Er2LaNC2 in P-3m1, no. 164 by MACE-MPA-0 (machine-learned potential) -> single-crystal elastic constant C44 34.91 GPa, Poisson's ratio (Hill) 0.309, longitudinal sound velocity vl (polycrystalline) 4.375 km s⁻¹, vt (polycrystal) 2.299 km s⁻¹, Debye temperature from elastic constants 299.2 K
HfZnGa2 in P4/mmm by MACE-MPA-0 (machine-learned potential) -> single-crystal elastic constant C44 76.98 GPa, Poisson's ratio (Hill) 0.279, longitudinal sound velocity vl (polycrystalline) 4.758 km s⁻¹, vt (polycrystal) 2.635 km s⁻¹, Debye temperature from elastic constants 343.0 K
intermetallic YAu2In in P63/mmc, no. 194 by MACE-MPA-0 (machine-learned potential) -> single-crystal elastic constant C44 37.45 GPa, Poisson's ratio (Hill) 0.323, longitudinal sound velocity vl (polycrystalline) 3.554 km s⁻¹, vt (polycrystal) 1.818 km s⁻¹, Debye temperature from elastic constants 215.3 K
intermetallic Ru2Co3Ni2 in R3m, no. 160 by PET-OMat-S (machine-learned potential) -> single-crystal elastic constant C44 97.76 GPa, Poisson's ratio (Hill) 0.265, longitudinal sound velocity vl (polycrystalline) 5.882 km s⁻¹, vt (polycrystal) 3.326 km s⁻¹, Debye temperature from elastic constants 482.4 K
intermetallic La2Zn5In3 in P-4m2, no. 115 by PBEsol -> single-crystal elastic constant C44 26.07 GPa, Poisson's ratio (Hill) 0.324, longitudinal sound velocity vl (polycrystalline) 3.835 km s⁻¹, vt (polycrystal) 1.956 km s⁻¹, Debye temperature from elastic constants 234.9 K
RbLiSe in P4/nmm by PET-OMAD-S (machine-learned potential) -> single-crystal elastic constant C44 11.75 GPa, Poisson's ratio (Hill) 0.238, longitudinal sound velocity vl (polycrystalline) 3.386 km s⁻¹, vt (polycrystal) 1.984 km s⁻¹, Debye temperature from elastic constants 221.7 K
Al4In2N5P in P3m1, no. 156 by MACE-MPA-0 (machine-learned potential) -> single-crystal elastic constant C44 39.90 GPa, Poisson's ratio (Hill) 0.333, calculated Vickers hardness (empirical relation) 7.787 GPa, longitudinal sound velocity vl (polycrystalline) 6.805 km s⁻¹, vt (polycrystal) 3.402 km s⁻¹, Debye temperature from elastic constants 475.8 K
zinc aluminum oxide ZnAl2O4 in P-42m, no. 111, on the lattice of CdAl2O4 by MACE-MPA-0 (machine-learned potential) -> single-crystal elastic constant C44 43.40 GPa, Poisson's ratio (Hill) 0.238
intermetallic Ti4IrRh in P4/mmm, no. 123 by PET-OMAD-S (machine-learned potential) -> single-crystal elastic constant C44 100.2 GPa, Poisson's ratio (Hill) 0.304, longitudinal sound velocity vl (polycrystalline) 5.402 km s⁻¹, vt (polycrystal) 2.868 km s⁻¹, Debye temperature from elastic constants 388.1 K